SevenNet-l3i5 (machine-learned potential) run on Co₂Cu₂Al (space group I4/mmm, no. 139), (001) facet, 21.3 Å thin film finished: γ_surf = 1.05 J/m^2
DFT-LDA run on CsH₂I (space group Pmmn, no. 59), (010) facet, 11.1 Å thin film (remark: doubtful: it includes the strain energy of another functional's geometry) finished: γ_surf = 0.19 J/m^2
r2SCAN meta-GGA run on Cs₄NaSnWO₃F₉ (space group P3m1, no. 156), (10-11) facet finished: γ_surf = 0.25 J/m^2
r²SCAN+rVV10 run on ordered Mg₀.₅Zn₀.₅Sb₂ (space group P2₁/c, no. 14), (110) facet finished: γ_surf = 0.41 J/m^2